DFT (r2SCAN) run on ScInO (R-3m) finished: second-highest principal plasma energy divided by the highest = 1, planar-surface αs = 39 %, visible light transmission (VLT) at 200 nm film thickness = 0.00 %, plasmonic FOM (−Re ε/Im ε) at 555 nm = 0.00, reflectivity at 555 nm = 55 %, reflectance contrast between polarisations at 555 nm = 8 points
DFT (r2SCAN) run on Ti2TaC3 (Pnma) finished: second-highest principal plasma energy divided by the highest = 0.95, planar-surface αs = 50 %, visible light transmission (VLT) at 10 nm film thickness = 35 %, plasmonic FOM (−Re ε/Im ε) at 633 nm = 0.00, reflectivity at 633 nm = 35 %, reflectance contrast between polarisations at 633 nm = 0 points
DFT (r2SCAN) run on orthorhombic Au1 Ca1 Ga1 (Pnma) finished: second-highest principal plasma energy divided by the highest = 0.96, planar-surface αs = 40 %, visible light transmission (VLT) at 10 nm film thickness = 26 %, plasmonic FOM (−Re ε/Im ε) at 300 nm = 0.15, reflectivity at 300 nm = 37 %, reflectance contrast between polarisations at 300 nm = 4 points